Calculated properties

crystal, symmetry, method, result
BaCuBr5, C2/c, r2SCAN+rVV10, minimum copper–bromine bond distance d_min 2.33 Å; minimum barium–bromine bond distance d_min 3.25 Å
Cu5GaPt6, "Immm, orthorhombic", r²SCAN, minimum platinum–copper bond distance d_min 2.59 Å; minimum platinum–gallium bond distance d_min 2.61 Å
Ba2CeN4Th, "P2/m, monoclinic", r²SCAN, minimum cerium–nitrogen bond distance d_min 2.47 Å; minimum thorium–nitrogen bond distance d_min 2.50 Å; minimum barium–nitrogen bond distance d_min 2.90 Å
GaS5Sr2Y, "Cmc21, orthorhombic", r²SCAN, minimum gallium–sulfur bond distance d_min 2.21 Å; minimum yttrium–sulfur bond distance d_min 2.63 Å; minimum strontium–sulfur bond distance d_min 2.98 Å
DyNd3S6, "R-3, rhombohedral", r2SCAN+rVV10, minimum dysprosium–sulfur bond distance d_min 2.68 Å; minimum neodymium–sulfur bond distance d_min 2.79 Å
AsGa3Pt4Sr2, "P-4m2, tetragonal", r²SCAN, minimum platinum–gallium bond distance d_min 2.53 Å; minimum platinum–arsenic bond distance d_min 2.54 Å; minimum strontium–gallium bond distance d_min 3.33 Å
C14H10CuN4O6S2, "P-1, triclinic", r2SCAN+rVV10, minimum oxygen–hydrogen bond distance d_min 0.98 Å; minimum carbon–hydrogen bond distance d_min 1.08 Å; minimum carbon–oxygen bond distance d_min 1.25 Å; N–N nearest-neighbor distance 1.28 Å; minimum carbon–nitrogen bond distance d_min 1.37 Å; C–C nearest-neighbor distance 1.38 Å
CaSn7, "Fm-3m, cubic", r²SCAN, minimum calcium–tin bond distance d_min 3.37 Å; Sn–Sn nearest-neighbor distance 3.37 Å
potassium triiodomercurate(II) (KHgI3), "Pna21, orthorhombic", r2SCAN+rVV10, minimum mercury–iodine bond distance d_min 2.73 Å; minimum potassium–iodine bond distance d_min 3.51 Å
C15H14N2O2S, "P-1, triclinic", r2SCAN+rVV10, minimum hydrogen–nitrogen bond distance d_min 1.02 Å; minimum carbon–hydrogen bond distance d_min 1.08 Å; minimum carbon–oxygen bond distance d_min 1.23 Å; minimum carbon–nitrogen bond distance d_min 1.33 Å; C–C nearest-neighbor distance 1.38 Å; minimum carbon–sulfur bond distance d_min 1.68 Å
AlIrRhZn, "F-43m, cubic", r²SCAN, minimum iridium–zinc bond distance d_min 2.59 Å; minimum rhodium–aluminum bond distance d_min 2.59 Å; minimum rhodium–zinc bond distance d_min 2.59 Å
InMg3, "R-3m, rhombohedral", r²SCAN, minimum magnesium–indium bond distance d_min 3.13 Å; Mg–Mg nearest-neighbor distance 3.14 Å